{"formula": "P6_3/mmc C(0001)/P6_3/m Ba4Ta2O9(0001) interface", "xc": "r2SCAN+rVV10", "shortest film–substrate distance [angstrom]": 3.07, "interfacial dipole [eV]": 0.77}